Calculated properties

Within r2SCAN meta-GGA, tetragonal Au2 Mg4 Y1 (P42/mnm) is found to have an elastic stiffness C11 of 77.4 GPa, an elastic stiffness C12 of 41.6 GPa, an elastic stiffness C13 of 67.9 GPa, an elastic stiffness C33 of 84.5 GPa, an elastic stiffness C44 of 41.3 GPa and an elastic stiffness C66 of 29.9 GPa.
monoclinic Cu1 Ga1 Ni1 (Cm) was studied in r2SCAN meta-GGA, where its elastic stiffness C44 equals 49.7 GPa, its elastic stiffness C55 equals 43.6 GPa, its elastic stiffness C66 equals 86.4 GPa, its elastic stiffness C15 equals 53.5 GPa, its elastic stiffness C25 equals -36.9 GPa and its elastic stiffness C35 equals -16.0 GPa.
Within r2SCAN meta-GGA, monoclinic Cd2 Na2 O6 Te1 (C2/m) is found to have an elastic stiffness C44 of 12.0 GPa, an elastic stiffness C55 of 26.2 GPa, an elastic stiffness C66 of 52.6 GPa, an elastic stiffness C15 of 0.6 GPa, an elastic stiffness C25 of -5.9 GPa and an elastic stiffness C35 of -12.9 GPa.
Within r2SCAN meta-GGA, triclinic Ca1 Ge1 O5 Zr1 (P-1) is found to have an elastic stiffness C11 of 197 GPa, an elastic stiffness C12 of 84.1 GPa, an elastic stiffness C13 of 73.8 GPa, an elastic stiffness C22 of 211 GPa, an elastic stiffness C23 of 72.6 GPa and an elastic stiffness C33 of 186 GPa.
hexagonal Na3Bi (P63/mmc) was studied in r2SCAN+rVV10, where its elastic stiffness C11 equals 43.0 GPa, its elastic stiffness C12 equals 14.0 GPa, its elastic stiffness C13 equals 3.9 GPa, its elastic stiffness C33 equals 47.0 GPa and its elastic stiffness C44 equals 8.6 GPa.
Within r2SCAN meta-GGA, orthorhombic B3 Mn8 Si2 (Pmmn) is found to have an elastic stiffness C44 of 120 GPa, an elastic stiffness C55 of 141 GPa and an elastic stiffness C66 of 147 GPa.
rhombohedral Ca3 Ga1 Ni8 (R3m) was studied in r2SCAN meta-GGA, where its elastic stiffness C11 equals 167 GPa, its elastic stiffness C12 equals 86.6 GPa, its elastic stiffness C13 equals 78.9 GPa, its elastic stiffness C33 equals 193 GPa, its elastic stiffness C44 equals 34.6 GPa and its elastic stiffness C14 equals -3.2 GPa.
Within r2SCAN meta-GGA, tetragonal Ga4 La5 Mg4 (I4/m) (remark: elastically unstable) is found to have an elastic stiffness C16 of 10.0 GPa.
Mo2SeS3 (P-6m2) was studied in r2SCAN+rVV10 and r2SCAN, where its elastic stiffness C11 equals 221 GPa, its elastic stiffness C12 equals 56.6 GPa, its elastic stiffness C13 equals 10.6 GPa, its elastic stiffness C33 equals 48.6 GPa and its elastic stiffness C44 equals 15.6 GPa.
Within r2SCAN meta-GGA, monoclinic Ni4 Y3 Zn2 (C2/m) is found to have an elastic stiffness C46 of 11.5 GPa.
monoclinic Ca9 Mn2 N8 (Cm) was studied in r2SCAN meta-GGA, where its elastic stiffness C44 equals 47.4 GPa, its elastic stiffness C55 equals 36.3 GPa, its elastic stiffness C66 equals 48.5 GPa, its elastic stiffness C15 equals 15.6 GPa, its elastic stiffness C25 equals -1.7 GPa and its elastic stiffness C35 equals 24.9 GPa.
monoclinic Ca8 Ge1 Sn2 (C2/m) was studied in r2SCAN meta-GGA, where its elastic stiffness C44 equals 27.6 GPa, its elastic stiffness C55 equals 11.0 GPa, its elastic stiffness C66 equals 28.0 GPa, its elastic stiffness C15 equals -7.3 GPa, its elastic stiffness C25 equals 1.4 GPa and its elastic stiffness C35 equals -4.3 GPa.